{"compound": "Cu6PS5Br", "space_group": "R3c", "method": "DFT (r2SCAN)", "conduction-band effective mass [mₑ]": 0.59}
{"compound": "BeCdS2", "space_group": "Pmc21", "system": "absolute temperature 600 K", "method": "DFT (r2SCAN)", "median heat-carrier MFP [nm]": 69, "median v_g of heat-carrying phonons [km/s]": 2.6, "median τ_ph (heat carriers) [ps]": 27}